First-principles data

Formula; Symmetry; System; Theory; Computed VBM–CBM gap [eV]
antiperovskite Sr₃PN; Pm-3m, cubic; -; r2SCAN+rVV10; 0.8
AgRh₃Ir₂; P3m1, trigonal; -1.5% [0001] uniaxial strain; SCAN; 0.0
CuKCl₂; R-3m, rhombohedral; -; HSE06; 4.8
InCuTiCl6; P312; -0.75% biaxial strain in the (0001) plane; r2SCAN0; 2.2
Zn₄Pd; Immm, orthorhombic; -; BEEF-vdW; 0.0
Lu3Ni7B2; P63/mmc; -; r²SCAN; 0.0
SnPdBaSi₂; I4mm, tetragonal; +4.5% shear, axes [001] and [110]; PBEsol; 0.0
CaPb2SnTe4; P4/mmm; +1.2% biaxial strain in the (001) plane; PBEsol; 0.7
TaHfB₄; Immm, orthorhombic; -; HSE06; 0.0
BaSO4; Cmcm; -; HSE06; 7.5
RbCd4P2As; P4/mmm; -; HSE06; 0.9
CaBa₂P₂; P2₁/c, monoclinic; -; HSE06; 2.2